Calculated properties

Nb5SeO (space group Cmmm) by HSE06+D3(BJ) (remark: doubtful: it relaxed to a cell whose proportions differ from the given one's by over 8%) -> calculated E_gap 0.0 eV